{"formula": "Sr5Al6", "sg": "P-6m2", "case": "interstitial N", "xc": "DFT (r2SCAN)", "change in total magnetization of the cell upon insertion of one N atom [Bohr magnetons]": 0.00}